DFT results

Calculations on Lu₅Ir₂ (C2/c, no. 15) with r2SCAN yield a net magnetic moment of 0.00 μB per formula unit. With GAM, we obtain for Mn₃Co₄Al (Cmmm, no. 65) (remark: another spin order may be lower) a net magnetic moment of 13.46 μB per formula unit. With r²SCAN+rVV10, we obtain for Sr₁₀Sb₄O₃ (I4/mmm, no. 139) a net magnetic moment of 0.00 μB per formula unit. With r²SCAN+U, we obtain for TlFe(SeO₄)₂ (P321, no. 150) (remark: the magnetic order is undecided) a net magnetic moment of 5.00 μB per formula unit. With r2SCAN, we obtain for Ca2MnIr3Ge4 (P-4m2) a net magnetic moment of 0.00 μB per formula unit. Calculations on RuAlN₂ (P-4m2, no. 115) with LDA yield a net magnetic moment of 0.49 μB per formula unit. Calculations on AgMn₆(P₃O₁₀)(P₂O₇)₂ (P2₁/m, no. 11) with r²SCAN+U (remark: the magnetic order is undecided) yield a net magnetic moment of 5.00 μB per formula unit. Calculations on CaPb₂O₂Br₂ (C2/m, no. 12) with r²SCAN+rVV10 yield a net magnetic moment of 0.00 μB per formula unit. With r2SCAN, we obtain for LaBi₂ (C2/m, no. 12) a net magnetic moment of 0.00 μB per formula unit. Calculations on FeTe₅ (C2/m, no. 12) with PBEsol (remark: another spin order may be lower) yield a net magnetic moment of 0.90 μB per formula unit. With r2SCAN, we obtain for Ba3ZrIr2O9 (P63/mmc) a net magnetic moment of 0.00 μB per formula unit. Calculations on CrSn₂F₆ (P-1, no. 2) with r²SCAN+U+rVV10 yield a net magnetic moment of 0.00 μB per formula unit. Calculations on HfTaC₂ (P4/nmm, no. 129) with r2SCAN yield a net magnetic moment of 0.00 μB per formula unit. Calculations on Ba₄Pt₃Si₂₀ (Pm-3n, no. 223) with r2SCAN yield a net magnetic moment of 0.00 μB per formula unit. With PBE, we obtain for bismuth oxyselenide (I4/mmm, no. 139) a net magnetic moment of 0.00 μB per formula unit. With r2SCAN, we obtain for Cu2P2O7 (Imm2) a net magnetic moment of 0.00 μB per formula unit.